First-principles data

Within HSE03, InScAl2N4 in P3m1, No. 156 is found to have a calculated minimum direct band gap of 2.469 eV. MgTi5Al2 in Cmmm, No. 65 was studied in PBEsol+SOC (remark: doubtful: it includes the strain energy of another functional's geometry), where its mixing energy relative to Ti3Al and Mg3Al in the I4/mmm structure equals 48.01 meV atom⁻¹. Within r²SCAN, InAl2BSb4 in R3m, No. 160 is found to have a calculated band gap of 0.0 eV. Within r²SCAN, Cu2ZnZrS4 in I-42m, No. 121 is found to have a r2SCAN band gap without spin-orbit coupling of 1.27 eV.